Formula; Symmetry; Theory; Convex hull distance ΔE_hull [meV per atom]; Cohesive energy [eV per atom]; Electronic DOS g(E_F) [per eV per atom]; Bare electronic specific heat coefficient γ [mJ/(mol K²)]; Density [g/cm³]; E_form (SOC) [eV per atom]
Hf2Ti3Cu2; R3m; r2SCAN meta-GGA; 87; 4.97; 0.64; 10.50; 8.77; -0.032